* HfMnRh6 [P4/mmm]: r2SCAN calculated E_gap 0.00 eV
* amorphous Ba0.8La0.2O1.1 on GaN: r²SCAN with hybrid band edges (remark: a learned potential made the glass) ΔE_v (barrier for holes from GaN into Ba0.8La0.2O1.1) -0.172 eV
* triclinic Ca5Mo2N7 [P-1]: r2SCAN energy above the convex hull 11 meV per atom, cohesive energy of the solid 5.12 eV atom⁻¹, crystal density 3.71 g cm⁻³
* monoclinic C6H4BrNO2 [P2_1/c]: r²SCAN+rVV10 magnitude of the Br quadrupole coupling constant 588 MHz, frequency of the uppermost Br NQR line 296 MHz